{"compound": "Rb4CaBr6", "space_group": "R-3c", "system": "hole-type charge carriers", "method": "r2SCAN + SOC", "remark": "The holes are so heavy that they may hop rather than move in bands, which the calculation assumes", "600 K Seebeck coefficient when doped to 1e+18 carriers per cubic centimeter [μV K⁻¹]": 738, "600 K Seebeck coefficient when doped to 1e+19 carriers per cubic centimeter [μV K⁻¹]": 540, "600 K Seebeck coefficient when doped to 1e+20 carriers per cubic centimeter [μV K⁻¹]": 343, "600 K Seebeck coefficient when doped to 1e+21 carriers per cubic centimeter [μV K⁻¹]": 158}
{"compound": "SrCu2(TeO3)2Cl2", "space_group": "P2_1", "method": "r2SCAN", "energy above the convex hull [meV atom⁻¹]": 0.0, "cohesive energy (E_coh) [eV per atom]": 4.01, "mass per unit volume [g/cm3]": 4.88, "formation energy E_f calculated with spin–orbit coupling (SOC) [eV per atom]": -1.406}
{"compound": "Cr8AlIn", "space_group": "P-1", "method": "r2SCAN", "remark": "not the ground state; doubtful", "mass per unit volume [g/cm3]": 7.449, "mean nearest-neighbour distance [Å]": 2.453, "unit-cell parameter a [Å]": 4.843, "b lattice parameter [Å]": 4.846, "cell length c [Å]": 5.822, "mean nearest-neighbour (NN) distance of aluminum for a coordination number of 14 [Å]": 2.710}
{"compound": "Ba2GaSi3", "space_group": "Fmmm", "system": "neutral Ga interstitial, 24-atom cell", "method": "LDA", "density of states within about 0.4 eV of the Fermi energy [states/eV per atom]": 0.530}
{"compound": "monolayer WTeS stacked on monolayer In2Se3-tet", "method": "r2SCAN+rVV10", "binding energy E_b [meV Å⁻²]": 14.9, "vdW gap width [Å]": 3.38, "dipole-induced potential step at the interface [eV]": 0.0229}
{"compound": "TaWMn4Al4Si8", "space_group": "Cmmm", "method": "r2SCAN", "K_0 [GPa]": 191}
{"compound": "Ag2SiTe3", "space_group": "Imm2", "system": "+1.5% uniaxial strain along [100]", "method": "HSE06", "theoretical energy gap [eV]": 0.00}
{"compound": "Ba2VN3", "space_group": "Cmcm", "method": "HSE06", "theoretical energy gap [eV]": 1.80}
{"compound": "Ba6Pd2O", "space_group": "C2/c", "method": "r2SCAN", "volume [Å^3/atom]": 45.0}
{"compound": "Ti4Fe2As3", "system": "(010)-oriented slab, about 11 Å thick ({10-10} on the underlying hexagonal axes), with Nb for the outermost Ti", "method": "HSE06", "theoretical energy gap [eV]": 0.00}
{"compound": "W2Te3Se", "space_group": "P3m1", "method": "r2SCAN+rVV10", "mass per unit volume [g/cm3]": 9.44, "cohesive energy (E_coh) [eV per atom]": 4.69}
{"compound": "Cu3Ag2Ga8", "space_group": "P2/m", "method": "r2SCAN", "interband ε_2 at 3 eV": 10, "interband ε_2 at 5 eV": 4.4}
{"compound": "langasite-type Sr3Al3NbSi2O14", "system": "at 300 K", "method": "r2SCAN", "phonon frequency below which 50% of the heat is carried for a grain size of 100 nm [cm^-1]": 72, "phonon frequency below which 90% of the heat is carried for a grain size of 100 nm [cm^-1]": 350}
{"compound": "Sr2MgGa4Al3", "space_group": "P-4m2", "method": "r2SCAN", "average interband ε₂ between 800 and 2500 nm": 23}
{"compound": "Sc3GaN2", "space_group": "P6_3/mmc", "method": "r2SCAN", "r2SCAN resistivity of a square wire of width 8 nm at 300 K, including any spin-orbit correction [μΩ-cm]": 46.7, "Drude momentum relaxation time of electrons at 300 K in r2SCAN, with any spin-orbit coupling correction included [fs]": 6.2, "phonon-limited electrical resistivity at 77 K from the Ziman formula [μΩ-cm]": 10.99, "ω_p (r2SCAN + SOC correction, if any) [eV]": 4.01, "relative increase in electron-phonon resistivity with temperature at 300 K in r²SCAN (spin-orbit correction included, if any) [% per K]": 0.350, "ratio of worst-direction to best-direction resistivity in r2SCAN, after any SOC correction": 13.31}
{"compound": "AlCrS3", "space_group": "Cmc21", "method": "r2SCAN+rVV10", "elastic tensor component C11 [GPa]": 142, "elastic tensor component C12 [GPa]": 18.9, "elastic tensor component C13 [GPa]": 43.1, "elastic tensor component C22 [GPa]": 45.5, "elastic tensor component C23 [GPa]": 13.3, "elastic tensor component C33 [GPa]": 160}
{"compound": "(100) K5HBr4 surface", "space_group": "I4/mmm", "system": "9.2 Å film", "method": "PBEsol", "surface energy per unit area [J/m2]": 0.22}
{"compound": "La3VN5", "space_group": "I4/mcm", "method": "HSE06", "maximum absolute local magnetic moment on N (atomic-sphere integration) [μB]": 0.64}
{"compound": "YInSe3", "space_group": "P3m1", "method": "r2SCAN+rVV10", "electron density-of-states effective mass [m_0]": 0.20, "effective density of states in the conduction band at 300 K [per cm³]": 2.2e+18, "energy separation to the next conduction band [eV]": 2.46, "hole effective mass m_h* [m_0]": 1.0, "hole DOS mass m_dh [m_0]": 1.9, "300 K effective density of valence-band states N_V [per cm³]": 6.8e+19}
{"compound": "CaSiF6", "space_group": "R-3", "method": "r2SCAN+rVV10", "mass per unit volume [g/cm3]": 3.03, "decomposition energy (negative if stable) [meV atom⁻¹]": -71, "cohesive energy (E_coh) [eV per atom]": 5.35, "experiment": "CaSiF6 (tetragonal): density = 2.662 g/cm³"}
{"compound": "tetragonal Cs2AgF4", "method": "HSE06", "electronic dielectric constant": 2.75, "refractive index (RI)": 1.66, "optical anisotropy Δn": 0.009, "normal-incidence reflectivity from ε_∞": 0.061, "α_e [Å³ per formula unit]": 12.9}
{"compound": "KGd2AgS4", "space_group": "Cmcm", "method": "r2SCAN", "hole eff. mass (a direction) [m_0]": 0.40, "hole effective mass along c [m_0]": 1.6, "hole effective mass along the b axis [m_0]": 8.3}
{"compound": "Pt3AgB", "space_group": "Imm2", "method": "r2SCAN", "average Pt Bader charge [e]": -0.28, "average Ag Bader charge [e]": 0.34, "average B Bader charge [e]": 0.49}
{"compound": "Zr2TaRh", "space_group": "P4/mmm", "method": "r2SCAN", "energy width ΔE of the hyperbolic window [eV]": 0.00, "average interband ε₂ between 800 and 2500 nm": 52}